Simulation summary

| Compound | Symmetry | System | Theory | Result |
|---|---|---|---|---|
| Te2 Ti1 | #186 | - | LDA | lowest q = 0 optical phonon frequency ν_opt (minus sign if imaginary) 25.33 cm⁻¹ |
| S3 Sc2 | #148 | 1 GPa | r²SCAN | lowest q = 0 optical phonon frequency ν_opt (minus sign if imaginary) 131.4 cm⁻¹; mean clamped-ion dielectric constant 7.029; directionally averaged long-wavelength refractive index 2.651; ne − no -0.121 |
| Mg2Zn3S4Se | I-4m2 | - | PBE0 | lowest q = 0 optical phonon frequency ν_opt (minus sign if imaginary) 59.78 cm⁻¹ |
| Hf3 Pt2 | #164 | - | AM05 | lowest q = 0 optical phonon frequency ν_opt (minus sign if imaginary) 61.92 cm⁻¹ |
| Ac4 N2 O3 | #12 | - | HSE06 | lowest q = 0 optical phonon frequency ν_opt (minus sign if imaginary) 49.18 cm⁻¹ |
| Ca3PbO5 | P-43m | - | HSE06 | lowest q = 0 optical phonon frequency ν_opt (minus sign if imaginary) -73.00 cm⁻¹ |
| Al3 Ge1 Sc2 | #166 | - | HSE06 | lowest q = 0 optical phonon frequency ν_opt (minus sign if imaginary) 113.9 cm⁻¹ |
| Ag2TiSeTe2 | Cmc21 | - | PBEsol | lowest q = 0 optical phonon frequency ν_opt (minus sign if imaginary) 19.00 cm⁻¹ |
| antimonselite (Sb2Se3) | - | biaxially strained by -1% in the (010) plane | rVV10 | lowest q = 0 optical phonon frequency ν_opt (minus sign if imaginary) 13.44 cm⁻¹ |
| Ga2 Hg2 O5 | #160 | - | r²SCAN | lowest q = 0 optical phonon frequency ν_opt (minus sign if imaginary) 17.52 cm⁻¹ |
| In2 O4 Zn1 | #74 | - | r²SCAN | lowest q = 0 optical phonon frequency ν_opt (minus sign if imaginary) 95.32 cm⁻¹; orientation-averaged phonon thermal conductivity at 300 K 11.75 W/m-K; mean phonon thermal conductivity κph at 300 K, excluding phonon-isotope scattering 11.81 W/m-K |
| Ta2W5 | R-3m | - | EAM (force field) | lowest q = 0 optical phonon frequency ν_opt (minus sign if imaginary) 117.4 cm⁻¹ |
| Mg3 O8 Si2 Zn1 | #8 | +3% [001] uniaxial strain, lateral dimensions fixed | PBEsol | lowest q = 0 optical phonon frequency ν_opt (minus sign if imaginary) 73.63 cm⁻¹ |
| HfCrN | P4/nmm | - | HSE06 | lowest q = 0 optical phonon frequency ν_opt (minus sign if imaginary) 94.34 cm⁻¹ |
| Cd1 S1 Se3 Zn3 | #156 | cell parameters taken from MgZn3SSe3 | r²SCAN | lowest q = 0 optical phonon frequency ν_opt (minus sign if imaginary) 31.19 cm⁻¹; mean clamped-ion dielectric constant 6.137; directionally averaged long-wavelength refractive index 2.477 |
| Cd2 Hf1 O4 | #12 | biaxially strained by +0.75% in the (001) plane | r²SCAN | lowest q = 0 optical phonon frequency ν_opt (minus sign if imaginary) 55.60 cm⁻¹ |
| Hg2 Mg2 S3 Se1 | #166 | - | PET-OMat-S (machine-learned potential) | lowest q = 0 optical phonon frequency ν_opt (minus sign if imaginary) -71.30 cm⁻¹ |
| HfNbSiGe | P21/m | - | PET-OMat-S (machine-learned potential) | lowest q = 0 optical phonon frequency ν_opt (minus sign if imaginary) 105.5 cm⁻¹ |
| Ga3 Pt1 Sc2 | #156 | - | PBEsol | lowest q = 0 optical phonon frequency ν_opt (minus sign if imaginary) 98.26 cm⁻¹ |
| Fe1 In1 Rh2 | #123 | 9 GPa | r²SCAN | lowest q = 0 optical phonon frequency ν_opt (minus sign if imaginary) 147.2 cm⁻¹ |
| Y2HfP3 | P-3m1 | - | PBEsol | lowest q = 0 optical phonon frequency ν_opt (minus sign if imaginary) 100.5 cm⁻¹; phonon-limited basal-plane resistivity at 300 K 18.01 μΩ·cm; c-axis ρe-ph at 300 K 28.45 μΩ·cm; λ 0.251; electron mean free path λ (300 K) 10.90 nm |
| N3 Y1 Zr2 | #164 | - | PBEsol | lowest q = 0 optical phonon frequency ν_opt (minus sign if imaginary) 144.2 cm⁻¹ |
| Cr1 F6 Rh1 | #163 | - | MACE-MPA-0 (machine-learned potential) | lowest q = 0 optical phonon frequency ν_opt (minus sign if imaginary) 110.2 cm⁻¹ |
| Au2 S4 Si1 Zn1 | #31 | biaxially strained by -1.2% in the (001) plane | PET-OMAD-S+D3(BJ) (machine-learned potential) | lowest q = 0 optical phonon frequency ν_opt (minus sign if imaginary) 21.15 cm⁻¹ |
| As4 B3 Ga1 | #156 | cell parameters taken from B3GaP4 | r²SCAN | lowest q = 0 optical phonon frequency ν_opt (minus sign if imaginary) 55.52 cm⁻¹ |
| ordered Sr0.75Ba0.25O | #221 | - | r²SCAN | lowest q = 0 optical phonon frequency ν_opt (minus sign if imaginary) 86.60 cm⁻¹; orientation-averaged phonon thermal conductivity at 300 K 4.398 W/m-K; mean phonon thermal conductivity κph at 300 K, excluding phonon-isotope scattering 4.405 W/m-K |
| K1 Mg4 Sb3 | #123 | 2 GPa | HISS+SOC | lowest q = 0 optical phonon frequency ν_opt (minus sign if imaginary) 59.57 cm⁻¹ |
| Be3ZnSe4 | P-43m | at 2.5 GPa | optB88-vdW | lowest q = 0 optical phonon frequency ν_opt (minus sign if imaginary) 102.3 cm⁻¹ |
| F6 In1 Na1 Sr1 | #149 | 10 GPa | r²SCAN | lowest q = 0 optical phonon frequency ν_opt (minus sign if imaginary) -96.26 cm⁻¹; mean clamped-ion dielectric constant 2.125; directionally averaged long-wavelength refractive index 1.458; ne − no -0.022 |
| Hf2 Si1 | #140 | biaxially strained by +2.4% in the (001) plane | r²SCAN | lowest q = 0 optical phonon frequency ν_opt (minus sign if imaginary) 105.1 cm⁻¹ |
| Cd2 Ga1 Li1 Te4 | #121 | - | r²SCAN | lowest q = 0 optical phonon frequency ν_opt (minus sign if imaginary) 43.47 cm⁻¹; mean clamped-ion dielectric constant 7.006; directionally averaged long-wavelength refractive index 2.647 |
| C1 Cu1 Nb2 S2 | #156 | biaxially strained by -1.5% in the (11-20) plane | HSE06 | lowest q = 0 optical phonon frequency ν_opt (minus sign if imaginary) 93.72 cm⁻¹ |